RbAsIF3 in P-1 was studied in r2SCAN meta-GGA, where its energy offset between the first and second valence bands equals 0.24 eV. Y3O4Cl in Cmcm was studied in GW (G0W0 from r2SCAN), where its calculated smallest valence-to-conduction band separation at the same k-point equals 6.36 eV, its Z(VBM) equals 0.77, its renormalisation factor Z at the conduction-band minimum equals 0.85, its calculated electronic band gap Eg with SOC included equals 6.36 eV and its calculated SOC-corrected minimum direct gap equals 6.36 eV. tetragonal ScNiRhSi2 in I-4m2 was studied in r2SCAN meta-GGA, where its formation energy per atom equals -0.93 eV/atom. In replacing Hg (9-fold site) in orthorhombic Ca5Hg3 in Fmmm (1 in every 12 substituted) was studied in r2SCAN+SOC (remark: doubtful: it includes the strain energy of another functional's geometry), where its substitution energy E_sub equals 0.39 eV. Cu(111)/rutile-structured IrO2(100) was studied in r2SCAN+rVV10, where its work of interfacial separation per unit area equals 2.54 J m⁻², its Wad (capped at 2γ_metal) equals 2.54 J m⁻², its wetting angle θ equals 68 deg and its interfacial distance equals 1.49 Å. Within HSE06 hybrid DFT, monoclinic MnF4 in P2_1/c is found to have a calculated bandgap of 4.48 eV. Within r2SCAN+U, triclinic Gd7Ti8O26 in P1 is found to have an elastic constant C44 of 60.7 GPa, an elastic constant C55 of 72.1 GPa, an elastic constant C66 of 69.9 GPa, an elastic constant C14 of 1.4 GPa, an elastic constant C15 of 2.1 GPa and an elastic constant C16 of -11.5 GPa. rock-salt TmS was studied in r2SCAN meta-GGA (remark: 4f moments left out), where its net spin moment equals 0.00 Bohr magnetons per atom. Within r2SCAN+rVV10, tetragonal LaZnBi2 in I4/mmm is found to have a D(EF) with spin-orbit interaction of 0.41 per eV per atom. Zn substituting for Al (next to 6 Cu) in TiCu7Al5 in C2 (1 in 10) was studied in DFT (PBEsol), where its substitution energy E_sub equals 0.48 eV. Within HSE06 hybrid DFT, orthorhombic Ba2Rh2Si5Ge in Amm2 is found to have a formation energy per atom of -0.60 eV/atom. Within r2SCAN meta-GGA, Zr8Ga4CN3 in P-3m1 is found to have a volume-specific absorption cross-section σ_abs/V of a small sphere in H₂O (400–700 nm) of 14 μm²/μm³ and a volume-specific absorption cross-section σ_abs/V of a small sphere in H₂O (700–1350 nm) of 5.2 μm²/μm³.